We ran DFT-r2SCAN on YMg3Ga2 in #71 and found that its work of adhesion Wad on Mg(0001) (r2SCAN) is 1.13 J/m² and its wetting ratio Wad/2γ with Mg(0001) (r²SCAN) is 0.925.